Simulation summary

[r²SCAN+rVV10 with HSE06 band edges] P-3m1 HfS2(0001) on P42/ncm AuI(001): VBM of the film relative to the substrate = -1.27 eV, CBM of the film relative to the substrate = -1.53 eV